First-principles data

r²SCAN run on ScRh₂Ga (space group Fm3̄m) finished: formation energy per atom = -1.04 eV per atom
r²SCAN run on NbRuAu (space group Cmcm) finished: formation energy per atom = -0.18 eV per atom
r2SCAN+rVV10 run on AlSe (space group R3m) finished: elastic modulus c11 = 101 GPa, elastic modulus c12 = 27.2 GPa, elastic modulus c13 = 9.4 GPa, elastic modulus c33 = 32.1 GPa, elastic modulus c44 = 8.7 GPa, elastic modulus c14 = 2.2 GPa
r2SCAN with HSE06 band edges run on Cu₂TiSe₃ (space group C2/m), aluminum replacing titanium (Al_Ti), at the defect's most favorable μ limit finished: formation energy at the VBM for charge state 0 = 1.26 eV, formation energy at the VBM for charge state -1 = 1.37 eV